DFT results

K₃PaSn₂Te₆ (C2/m, monoclinic) by r2SCAN+rVV10 => energy offset between the first and second valence bands 0.42 eV
Pt₉Ga₂Sb (P4/mmm, tetragonal) by DFT (r2SCAN) => intraband plasma frequency 2.41 eV, rms Fermi velocity ⟨v_F²⟩^(1/2) 2.79 ×10⁵ m/s, ρ0 × λ 25.5 ×10⁻¹⁶ Ω m², minimum plasma frequency 2.14 eV, ħω_p (max) 2.53 eV, figure of merit ρλ along the optimal transport axis 23.9 ×10⁻¹⁶ Ω m²
alpha-GaN, Ga vacancy defect (Vac_Ga), in the growth that favours it most by r2SCAN with HSE06 band edges => defect formation energy at mid-gap 7.10 eV
BaZnO₂(011̄2) surface (P3₁21, trigonal), terminated by O over O and Zn by DFT (r2SCAN) => filled surface-state position with respect to the VB maximum 0.56 eV, mean in-plane tensile surface stress -0.3 N/m
PdCo2AuIn6 (Pm) by DFT (r2SCAN) => density 9.589 g/cm3, average nearest-neighbour interatomic distance 2.699 angstrom, a-axis length 5.471 angstrom, b-axis length 4.486 angstrom, c 7.833 angstrom, cell angle beta (conventional cell) 91.08 deg
VSn2 (I4/mcm) by SevenNet-l3i5 (machine-learned potential) => energy difference ΔE with respect to the P6422 phase -269.1 meV atom⁻¹
Ga₆Al₂NP₇ (Pm, monoclinic), neutral antisite Al on the P sublattice (Al_P) (site 3 of 7), 32-atom cell by DFT (r2SCAN) => average displacement of first-nearest-neighbor atoms away from the defect site 0.131 angstrom, maximum host-atom displacement Δr_max 0.164 angstrom
Ba₃Ga₂Ge₄ (P31m, trigonal) by anisotropic Eliashberg theory in r2SCAN => Tc (anisotropic Eliashberg, r2SCAN) 6.1 K